| Formula | Symmetry | Functional | Result |
|---|---|---|---|
| orthorhombic CoNiSi | Pmn2₁ | PET-OMat-S (machine-learned potential) | unit cell volume (12 atoms) 129.3 Å³ |
| triclinic Ca₁₀V₆O₂₅ | P1 | r2SCAN meta-GGA | unit cell volume (Z = 1) 567.4 Å³; volume per atom 13.84 Å³ |
| orthorhombic Mg₂Hg₂S₃Te | Cmmm | r2SCAN meta-GGA | unit cell volume (16 atoms) 347.6 Å³ |
| tetragonal Mg₃Cd₄Zn₈SnSe₁₆ | P4̄m2 | HSEsol | unit cell volume 804.2 Å³; number of atoms in the cell 32 |
| rhombohedral LuZnPO | R3̄m | r2SCAN meta-GGA | unit cell volume (hexagonal axes, Z = 6) 377.5 Å³; volume per atom 15.73 Å³ |
| monoclinic Cu₂In₂SSe₃ | C2 | DFT (PBE) | unit cell volume (16 atoms) 391.7 Å³ |
| tetragonal NbCu₃ | P4/mmm | BEEF-vdW | unit cell volume 55.25 Å³; number of formula units Z 1 |
| tetragonal Li₂RaGeSe₄ | I4̄2m | HISS | unit cell volume (Z = 2) 424.9 Å³; volume per atom 26.56 Å³ |
| MgZnTe2 | P3m1 | PET-OMat-S (machine-learned potential) | unit cell volume (12 atoms) 384.4 Å³; volume per atom 32.04 Å³ |
| tetragonal Co₃Pd | I4/mmm | DFT (PBEsol) | unit cell volume (Z = 2) 92.77 Å³; volume per atom 11.60 Å³ |
| orthorhombic AgPb₂SbSe₄ | Cmmm | r2SCAN+rVV10 | unit cell volume 422.4 Å³; number of formula units Z 2 |
| tetragonal GaAl₂Sb₃ | I4̄m2 | DFT (PBEsol) | unit cell volume 349.1 Å³; number of formula units Z 2; volume per atom 29.09 Å³ |
| tetragonal AgCd₅ | I4/mcm | r2SCAN meta-GGA | unit cell volume (24 atoms) 527.9 Å³ |
| trigonal ZrGeSi₂O₈ | P3 | r2SCAN meta-GGA | unit cell volume 224.3 Å³; number of formula units Z 1; volume per atom 18.69 Å³ |
| rhombohedral Zr₄O | R3̄ | r2SCAN meta-GGA | unit cell volume (hexagonal axes) 860.8 Å³; number of formula units Z 9 |
| AgLiMgO2 | C2/m | r2SCAN meta-GGA | unit cell volume 219.6 Å³; number of formula units Z 4 |